formula	space group	functional	remark	result
MoCu2O4	Cmc21	r2SCAN+U	-	magnetic moment 0.00 μB per formula unit
FeLaSrBaO6	F-43m	HLE16	not the ground state	net magnetic moment 3.0 μB per formula unit